Calculated properties

[r²SCAN+rVV10] trigonal Na6LiBa2 (P-3m1): K0 = 9 GPa
[r2SCAN] tetragonal SrCuAgAs2 (P4/nmm): imaginary part of the interband dielectric function at 3 eV = 12, imaginary part of the interband dielectric function at 5 eV = 7.2
[HSE06] vacancy-ordered double perovskite K2SnBr6 (Fm-3m): calculated minimum direct band gap = 2.16 eV, calculated band-gap energy (incl. SOC) = 2.05 eV, calculated SOC-corrected minimum direct gap = 2.05 eV
[r²SCAN+rVV10] amorphous Sn54Ga23In14Zn9 oxide (remark: a learned potential made the glass): optical relative permittivity ε_opt = 4.24, static permittivity εs = 16.6